First-principles data

Within HSE06+D3(BJ), Sb2Te2S (C2/m, No. 12) is found to have a cell volume V (Z = 2) of 274.9 Å³. Ta4Mo (I4/m, No. 87) was studied in DFT (r2SCAN), where its cell volume V (Z = 2) equals 175.9 Å³ and its volume per atom equals 17.59 Å³. niobium tin carbide MAX phase (P63/mmc, No. 194) was studied in DFT-PBE, where its cell volume V equals 129.6 Å³, its number of formula units Z equals 2 and its volume per atom equals 16.20 Å³. WFeSi2 (Pbam) was studied in DFT (r2SCAN), where its cell volume V (48 atoms) equals 591.4 Å³ and its volume per atom equals 12.32 Å³. Within r²SCAN+rVV10, K3Si(NO3)F6 (P63/mmc, No. 194) is found to have a cell volume V of 370.2 Å³ and a number of atoms in the cell of 28. Within vdW-DF2, hafnium dioxide (C2/m, No. 12) is found to have a cell volume V of 367.3 Å³ and a number of formula units Z of 8. In3Li5O4 (Cm, No. 8) was studied in MACE-MPA-0 (machine-learned potential), where its cell volume V (24 atoms) equals 355.9 Å³. Within DFT (r2SCAN), La4Pd12Sb (Im-3m, No. 229) is found to have a cell volume V of 658.2 Å³ and a number of atoms in the cell of 34.